DFT results

[BLYP] Pd2AgSb (P4/mmm): theoretical bandgap energy = 0.00 eV
[r²SCAN+rVV10] LiGa₃I₄ (No. 139): theoretical minimum direct band gap = 1.35 eV, theoretical band-gap energy (incl. SOC) = 1.31 eV
[r²SCAN with spin–orbit coupling] BaAs₃ (No. 12), electrons as charge carriers (remark: The undoped crystal's own electrons and holes change the coefficient by 10 μV/K or more up to 10²⁰ per cm³ at 300 K, up to 10²⁰ at 600 K and up to 10²⁰ at 900 K, and the second set's often at heavier doping and lower temperature too. Those values, of which some even have their sign reversed, hang on the overlap, and on giving electrons and holes the same relaxation time. r2SCAN can close a real gap): highest power factor normalised by the relaxation time at 300 K = 9.0 ×10¹⁰ W/(m K² s), highest power factor normalised by the relaxation time at 600 K = 28 ×10¹⁰ W/(m K² s), highest power factor normalised by the relaxation time at 900 K = 48 ×10¹⁰ W/(m K² s)
[r²SCAN+rVV10] La₆SiTe₅ (No. 12): La 5d contribution to N(EF) in states per eV per La atom = 0.79, La 4f contribution to N(EF) in states per eV per La atom = 0.13, Si 3p contribution to N(EF) in states per eV per Si atom = 0.083, Te 5s contribution to N(EF) in states per eV per Te atom = 0.003, Te 5p contribution to N(EF) in states per eV per Te atom = 0.063
[r2SCAN meta-GGA] TiPt5Ga (P4/mmm), (101) surface, ending in Pt over Pt and TiGa: WF = 4.99 eV
[r2SCAN meta-GGA] oP10-CrB₄, temp. 600 K (remark: metallic, and in good metals electrons carry most of the heat; by r2SCAN, their part is 47 W/(m K) at 300 K; the lattice part leaves out scattering by electrons, so may be too high): κph ∥ a = 25 W/m-K, phonon thermal conductivity along b = 32 W/m-K, κ_lat (c axis) = 30 W/m-K
[r²SCAN+rVV10] Ia-3d Y3Al5O12(110) on Pmc21 ScAlN2(010) [wurtzite (10-10)]: work of separation W_sep = 2.45 J/m2, shortest nearest-neighbour distance across the interface = 1.89 Å, interface dipole = 1.26 eV
[r2SCAN meta-GGA] MgPd₈Te₂ (No. 12): C11 = 99.6 GPa, C12 = 87.1 GPa, C13 = 88.9 GPa, C22 = 160 GPa, C23 = 121 GPa, C33 = 218 GPa
[r2SCAN meta-GGA] open-framework Si (Si24), temp. 600 K: lattice thermal conductivity κL = 30 W/m-K, lattice thermal conductivity without isotope scattering = 30 W/m-K, polycrystalline lattice thermal conductivity (100 nm grain size) = 13 W/m-K, lattice heat diffusivity = 16 mm²/s, CV per unit volume = 1.88 MJ/(m³ K), heat-capacity-weighted relative anharmonic linewidth (% of phonon frequency) = 0.76
[r²SCAN+rVV10] Pb0.886Ge0.114Te (Fm-3m), random alloy: volume = 33.6 Å^3/atom
[DFT (PBEsol)] ZrMo2O8 (C2/c): E_f = -2.44 eV per atom
[r²SCAN with spin–orbit coupling] TiBe (No. 221), electrons as charge carriers (remark: The undoped crystal's own electrons and holes change the coefficient by 10 μV/K or more up to 10²¹ per cm³ at 300 K, up to 10²¹ at 600 K and up to 10²¹ at 900 K, and the second set's often at heavier doping and lower temperature too. Those values, of which some even have their sign reversed, hang on the overlap, and on giving electrons and holes the same relaxation time. HSE06 gives these bands no gap): 600 K Seebeck coefficient when doped to 1e+18 carriers per cubic centimeter = 29 uV/K, 600 K Seebeck coefficient when doped to 1e+19 carriers per cubic centimeter = 28 uV/K, 600 K Seebeck coefficient when doped to 1e+20 carriers per cubic centimeter = 27 uV/K, 600 K Seebeck coefficient when doped to 1e+21 carriers per cubic centimeter = 8 uV/K
[r2SCAN meta-GGA] γ-Ba₄Ta₂O₉ (No. 176): electron Fröhlich coupling constant = 3.82, electron polaron binding energy = 201 meV, electron polaron effective mass = 2.6 m_0, average LO phonon energy = 50 meV
[r2SCAN meta-GGA] Y3RhIr2Sn3 (P-62m): avg. Bader vol. (Y) = 14.7 Å3, avg. Bader vol. (Rh) = 21.4 Å3, avg. Bader vol. (Ir) = 27.8 Å3, avg. Bader vol. (Sn) = 22.5 Å3
[DFT (PBEsol)] Sc2Au3In2 (R-3m): electronic density of states near the Fermi level (within about 0.2 eV) = 0.562 states/eV per atom, Hill-averaged shear modulus GH = 15.84 GPa, isotropic Young's modulus in the Voigt–Reuss–Hill (VRH) scheme = 44.95 GPa, C11 = 134.0 GPa, C12 = 79.89 GPa, C13 = 74.09 GPa
[r2SCAN meta-GGA] Nb2AsP (Imm2) (remark: metallic, and in good metals electrons carry most of the heat): B/G = 1.72, longitudinal speed of sound = 6.70 km/s, transverse sound velocity = 3.83 km/s, average sound velocity = 4.26 km/s, Debye temp. = 495 K, minimum lattice thermal conductivity = 1.2 W/m-K